Computed values

compound & symmetry & system & functional & result \\
\hline
Zr₅Ge₄ & #92 & at 300 kelvin & r2SCAN meta-GGA & third-order anharmonic force in classically sampled thermal configurations as a percent of the harmonic force 13; Γ_4ph as a percentage of Γ_total for heat-carrying phonons 4; percentage contribution of tunneling to thermal conductivity 7 \\
Zr3Ir2Pd & Cmmm & - & r2SCAN meta-GGA & total DOS at the Fermi energy calculated with SOC 0.75 per eV per atom \\
Ca₂H₃Br & #164 & - & r2SCAN meta-GGA & volume per atom 15.0 Å³/atom \\
Ba2CdTeO6 & R-3 & +3.6% biaxial strain in the (0001) plane & SevenNet-0+D3(BJ) (machine-learned potential) & volume per atom 15.6 Å³/atom \\